Computed values

Calculations on Si2 Zr1 (space group P4_2/nmc) with phonons alone in PBEsol, at 300 K yield an electron mean free path at 300 K of 13.2 nm.
With phonons alone in PBEsol, at 300 K, we obtain for antiperovskite La3InO (space group Pm-3m) an electron mean free path at 300 K of 8.2 nm.